* Pu2RuAg (P4/mmm): r2SCAN hull distance 12 meV/atom, atomisation energy per atom 4.12 eV per atom, D(EF) 1.06 per eV per atom, γ_bare 9.96 mJ/(mol K²), density ρ 13 g/cm3, ΔHf (incl. SOC) -0.207 eV per atom
* Y6Ag2Zn (Immm): r2SCAN hull distance 58 meV/atom, atomisation energy per atom 3.73 eV per atom, D(EF) 0.94 per eV per atom, γ_bare 19.98 mJ/(mol K²), density ρ 5.52 g/cm3
* NaPtIr2O6 (Cmmm): PBEsol, harmonic ratio of upper to lower edge frequency of the lowest phonon band gap (PBEsol, 1 if no gap) 1.06, zero-point vibrational energy calculated with PBEsol 69.9 meV/atom, vibrational entropy at 298 K (PBEsol) 191 J/(mol K)
* MnGaSe3 (Pnma): r2SCAN vibrational entropy at 50 K 28.5 J/(mol K), vibrational entropy at 100 K 73.5 J/(mol K), vibrational entropy at 200 K 142.5 J/(mol K), vibrational entropy at 298 K 188.5 J/(mol K), vibrational entropy at 600 K 273.5 J/(mol K), vibrational entropy at 1000 K 336.5 J/(mol K)
* TiW (Pmmn): r2SCAN hull distance 46 meV/atom, atomisation energy per atom 6.33 eV per atom, D(EF) 1.01 per eV per atom, γ_bare 4.76 mJ/(mol K²), density ρ 11.89 g/cm3, ΔHf (incl. SOC) 0.006 eV per atom
* C6ON2S4F (Cmc21): r²SCAN+rVV10 isochoric molar heat capacity at 50 K 45 J/(mol K), isochoric molar heat capacity at 100 K 88 J/(mol K), isochoric molar heat capacity at 200 K 155 J/(mol K), isochoric molar heat capacity at 298 K 203 J/(mol K), isochoric molar heat capacity at 600 K 281 J/(mol K), isochoric molar heat capacity at 1000 K 319 J/(mol K)
* Sc2Rh2In3 (C2/m): r2SCAN hull distance 62 meV/atom, atomisation energy per atom 4.42 eV per atom, D(EF) 0.47 per eV per atom, γ_bare 7.70 mJ/(mol K²), density ρ 7.67 g/cm3
* ordered Ga0.5Al0.5P (P21/m): r2SCAN mean linear thermal expansivity at room temperature 4.941 10⁻⁶/K, heat-capacity-weighted average of the mode Grüneisen parameters at room temperature 0.705, Cp at room temperature 42.44 J/(mol K), S_298.15 46.20 J/(mol K)